Computed values

Q: What does r2SCAN give for Ti3Bi [I4/mcm, #140]?
A: The unit cell volume (32 atoms) is 613.5 Å³.

Task: estimate the BLYP result for calcium carbodiimide (CaCN2) [R-3m, #166].
Answer: unit cell volume (hexagonal axes) 182.8 Å³ and number of formula units Z 3

Task: estimate the r2SCAN result for SrMg2Sb2 [P-3m1, #164].
Answer: unit cell volume 151.9 Å³ and number of formula units Z 1

Q: What does TM give for ordered Cd0.6Mg0.4Se0.8Te0.2 [Imm2, #44]?
A: The unit cell volume (20 atoms) is 568.7 Å³.

Task: estimate the r2SCAN result for Ta3NbO10 [Pm].
Answer: unit cell volume 241.8 Å³, number of formula units Z 1 and volume per atom 17.27 Å³

Task: estimate the PET-MAD-S 1.6 (machine-learned potential) result for Cd2As3I [C2/c, #15].
Answer: unit cell volume 651.7 Å³ and number of formula units Z 4

Q: What does r2SCAN give for BaO2 [Pnma]?
A: The unit cell volume is 199.9 Å³, the number of atoms in the cell is 12 and the volume per atom is 16.66 Å³.

Task: estimate the vdW-DF-cx result for La2InCuSi2 [P-6m2, #187].
Answer: unit cell volume 138.4 Å³ and number of formula units Z 1

Task: estimate the PBEsol result for LiCuInAlS4 [I-4].
Answer: unit cell volume (16 atoms) 319.5 Å³

Q: What does r2SCAN give for Mn2Co3NiGe2 [Pn-3m, #224]?
A: The unit cell volume (16 atoms) is 188.0 Å³.

Q: What does PBE give for Sc2Rh5BeB2 [P4/mbm, #127]?
A: The unit cell volume is 254.0 Å³, the number of atoms in the cell is 20 and the volume per atom is 12.70 Å³.

Task: estimate the HISS result for Y3Ru2Ni [P4/mmm, #123].
Answer: unit cell volume 116.1 Å³ and number of atoms in the cell 6

Task: estimate the PBEsol result for ordered Sn0.5Si0.25Ge0.25O2 [I-4, #82].
Answer: unit cell volume 242.1 Å³, number of atoms in the cell 24 and volume per atom 10.09 Å³

Q: What does r2SCAN give for Ta4W3 [I4/mmm, #139]?
A: The unit cell volume is 238.1 Å³ and the number of formula units Z is 2.

Q: What does rev-vdW-DF2 give for lead monoselenide (PbSe) [I4/mmm, #139]?
A: The unit cell volume is 117.4 Å³, the number of formula units Z is 2 and the volume per atom is 29.35 Å³.

Task: estimate the r2SCAN+rVV10 result for CaLaSb [I4/mmm].
Answer: unit cell volume (12 atoms) 381.4 Å³ and volume per atom 31.78 Å³